Simulation summary

compound & space group & theory & vib. entropy (50 K) [J/(mol K)] & vib. entropy (100 K) [J/(mol K)] & vib. entropy (200 K) [J/(mol K)] & vib. entropy (298 K) [J/(mol K)] & vib. entropy (600 K) [J/(mol K)] & vib. entropy (1000 K) [J/(mol K)] \\
\hline
rubidium sodium gold oxide (RbNa$_{2}$AuO$_{2}$) & Pnnm & r²SCAN & 30.6 & 75.6 & 147.6 & 198.6 & 296.4 & 371.4 \\
hafnium vanadium fluoride (HfV$_{2}$F$_{8}$) & C2/m & r²SCAN+U & 22 & 74 & 180 & 266 & 440 & 575 \\
scandium titanium nitride (ScTi$_{2}$N$_{2}$) & Immm & r²SCAN & 1.5 & 12.5 & 47.5 & 81.0 & 156.0 & 217.0 \\
Mg$_{6}$Ge$_{2}$Si & Immm & r²SCAN & 13.5 & 63.9 & 170.1 & 248.4 & 397.8 & 511.2 \\
tungsten fluoride (WF$_{5}$) & C2/c & r²SCAN+U+rVV10 & 25.2 & 62.4 & 122.4 & 168.0 & 260.4 & 334.2 \\
Ca3MnO4 & C2/m & r²SCAN+U & 5.6 & 33.6 & 106.4 & 168.8 & 295.2 & 394.4 \\
magnesium manganese nitride (MgMnN$_{2}$) & R$\bar{3}$m & r²SCAN & 0.8 & 6.0 & 28.4 & 52.4 & 110.0 & 158.0 \\
Ba2Cu2NiF12 & P-1 & r²SCAN+U & 37 & 124 & 296 & 432 & 704 & 915 \\
scandium nickel germanide (Sc$_{9}$Ni$_{5}$Ge$_{8}$) & Immm & r²SCAN & 46 & 196 & 477 & 673 & 1043 & 1320 \\
potassium sodium thorium fluoride (KNaThF$_{6}$) & P$\bar{3}$ & r²SCAN & 21.6 & 73.8 & 176.4 & 252.0 & 399.6 & 513.0 \\
magnesium rhodium fluoride (MgRhF$_{6}$) & R$\bar{3}$ & r²SCAN & 11.2 & 44.0 & 115.2 & 174.4 & 298.4 & 396.8 \\
Nb$_{2}$PdSe$_{2}$S$_{4}$ & C2/m & r²SCAN+rVV10 & 24.3 & 75.6 & 177.3 & 253.8 & 402.3 & 514.8 \\
tetragonal InMnCu$_{2}$S$_{4}$ & I$\bar{4}$2m & r²SCAN & 31.2 & 88.0 & 184.8 & 254.4 & 387.2 & 487.2 \\
Dy2Zn(SO4)2(TeO3)2 & P-1 & r²SCAN & 38 & 126 & 294 & 426 & 722 & 970 \\
laurionite (Pb(OH)Cl) & - & r²SCAN & 24.4 & 53.2 & 95.2 & 124.4 & 182.8 & 228.4 \\
AlPSe & C2/m & r²SCAN+rVV10 & 10.5 & 28.5 & 60.9 & 85.8 & 134.4 & 171.6 \\